PET-MAD-S 1.6 (machine-learned potential) run on Sr2AlInBi4 [P4/mmm], 1 + 1 superlattice finished: bulk elastic modulus = 38 GPa
DFT-r2SCAN run on La3Mg3Ru2 [C2/m, #12] finished: bulk elastic modulus = 45 GPa
r2SCAN+rVV10 run on MnIn2Se2S2 [R3m, #160] finished: bulk elastic modulus = 52 GPa
DFT-r2SCAN run on CaPtAl2Si [I4mm, #107] finished: bulk elastic modulus = 100 GPa
r2SCAN+rVV10 run on Zr2Te4O11Cl2 [P-1, #2] finished: bulk elastic modulus = 40 GPa
DFT-r2SCAN run on SrMg5Ge2 [Immm, #71] finished: bulk elastic modulus = 46 GPa
DFT-r2SCAN run on AlTa4S8 [P63/mmc, #194] finished: bulk elastic modulus = 95 GPa
DFT-r2SCAN run on Sc2HfB6 [P6/mmm, #191] finished: bulk elastic modulus = 216 GPa
DFT-r2SCAN run on NbPtGa [P63/mmc, #194] finished: bulk elastic modulus = 204 GPa
r2SCAN+rVV10 run on Mn6GePo4 [I4/mmm, #139] finished: bulk elastic modulus = 24 GPa
r2SCAN+rVV10 run on Pb2SeS [R-3m, #166] finished: bulk elastic modulus = 57 GPa
PET-OMat-S (machine-learned potential) run on CaCe3Se2S2 [Pmm2, #25], 2:2 superlattice finished: bulk elastic modulus = 59 GPa
r2SCAN+U run on Sr2Mn(PO4)(P2O7) [P21/c, #14] finished: bulk elastic modulus = 68 GPa
MACE-MPA-0 (machine-learned potential) run on La6Co2Pd [P-31c] finished: bulk elastic modulus = 25 GPa
DFT-r2SCAN run on YGe [Pnma] finished: bulk elastic modulus = 86 GPa
r2SCAN+rVV10 run on C2H8N4O4Se [P-1] finished: bulk elastic modulus = 21 GPa